Within Boltzmann equation in r²SCAN, ordered LiTa0.75Nb0.25O3 (space group #146) is found to have a relative coherence contribution to the lattice thermal conductivity at 300 K (BTE, r2SCAN) of 13.11 %, a highest-to-lowest directional ratio of lattice thermal conductivity κl at 300 K obtained by solving the BTE with r2SCAN force constants of 1.21, a lowest principal lattice thermal conductivity at 300 K from the phonon Boltzmann equation with r2SCAN force constants of 4.28 W/(m K), an average frequency-normalised phonon linewidth at 300 K (Boltzmann transport, r2SCAN) of 2.76 %, a BTE-calculated mean phonon thermal conductivity κph at 300 K using the r²SCAN functional of 4.59 W/(m K) and a direction-averaged κL (r2SCAN, 300 K, 20 nm grains) of 2.5 W/(m K).
Within Boltzmann equation in r²SCAN+rVV10, ZrOTe (space group #129) is found to have a relative coherence contribution to the lattice thermal conductivity at 300 K (BTE, r2SCAN) of 1.10 %, a highest-to-lowest directional ratio of lattice thermal conductivity κl at 300 K obtained by solving the BTE with r2SCAN force constants of 6.50, a lowest principal lattice thermal conductivity at 300 K from the phonon Boltzmann equation with r2SCAN force constants of 2.09 W/(m K), an average frequency-normalised phonon linewidth at 300 K (Boltzmann transport, r2SCAN) of 1.75 % and a BTE-calculated mean phonon thermal conductivity κph at 300 K using the r²SCAN functional of 9.77 W/(m K).
Zn3GeP2Se2 (space group Pm) was studied in Boltzmann equation in r²SCAN+rVV10, where its relative coherence contribution to the lattice thermal conductivity at 300 K (BTE, r2SCAN) equals 0.73 % and its average frequency-normalised phonon linewidth at 300 K (Boltzmann transport, r2SCAN) equals 0.99 %.
CuMg2InS4 (space group I-42m) was studied in Boltzmann equation in r²SCAN+rVV10, where its relative coherence contribution to the lattice thermal conductivity at 300 K (BTE, r2SCAN) equals 1.90 %, its highest-to-lowest directional ratio of lattice thermal conductivity κl at 300 K obtained by solving the BTE with r2SCAN force constants equals 1.32, its lowest principal lattice thermal conductivity at 300 K from the phonon Boltzmann equation with r2SCAN force constants equals 7.05 W/(m K), its average frequency-normalised phonon linewidth at 300 K (Boltzmann transport, r2SCAN) equals 2.15 %, its BTE-calculated mean phonon thermal conductivity κph at 300 K using the r²SCAN functional equals 8.57 W/(m K) and its r²SCAN+rVV10 κl,avg at T = 300 K and grain size d = 20 nm equals 2.32 W/(m K).